Calculated properties

[r²SCAN] SrBa6 (R-3m): E_coh = 2.02 eV/atom, mass per unit volume = 3.35 g/cm^3
[r2SCAN+rVV10] NpScK2Te4 (P2/m): E_coh = 4.07 eV/atom, mass per unit volume = 5.25 g/cm^3
[r2SCAN+rVV10] NpI4 (C2/c): E_coh = 3.23 eV/atom, mass per unit volume = 5.65 g/cm^3, formation energy with SOC = -1.076 eV/atom
[r²SCAN] TaNp2Na3N6 (C2/m): E_coh = 5.16 eV/atom, mass per unit volume = 8.13 g/cm^3, formation energy with SOC = -1.136 eV/atom